Si on Hf's site next to Y on Hf's site in monoclinic HfO2 [P21/c] was studied in r²SCAN (remark: some electrons of Si_Hf–Y_Hf(-3) may be the host's own; some electrons of Si_Hf(-2) may be the host's own), where its binding energy Eb ((Si_Hf-Y_Hf)′′′ from Si_Hf′′ + Y_Hf′, > 0 is attractive) equals -0.15 eV.

Within HSE, a vacancy–nitrogen defect pair (V_O–N_O) in β-Ga2O3 [C2/m] is found to have a binding energy Eb ((N_O-V_O)^{•••} from N_O^{•} + V_O^{••}, > 0 is attractive) of -0.47 eV, a binding energy Eb ((N_O-V_O)^{••} from N_O^{×} + V_O^{••}, > 0 is attractive) of 0.11 eV, a binding energy Eb ((N_O-V_O)^{•} from N_O′ + V_O^{••}, > 0 is attractive) of 1.17 eV and a binding energy Eb ((N_O-V_O)′ from N_O′ + V_O^{×}, > 0 is attractive) of 0.28 eV.

A nitrogen–oxygen defect pair (N_i–O_N) in AlN was studied in HSE, where its binding energy Eb (Fermi energy at mid-gap, > 0 is attractive) equals 1.26 eV and its binding energy Eb (neutral defects, > 0 is attractive) equals 3.86 eV.